According to r2SCAN, FePt$_{2}$Cu (I4/mmm) has a bulk elastic modulus of 221 GPa. According to r2SCAN, Ni$_{4}$Cu$_{4}$Ga (I4/mmm) has a Ni 3d electron count per atom (filled states) of 8.9, a centroid of the occupied Ni 3d PDOS (E$_{F}$ = 0) of -1.76 eV, a Cu 3d electron count per atom (filled states) of 9.7, a centroid of the occupied Cu 3d PDOS (E$_{F}$ = 0) of -3.19 eV, a Ga 4s electron count per atom (filled states) of 1.3 and a centroid of the occupied Ga 4s PDOS (E$_{F}$ = 0) of -7.43 eV.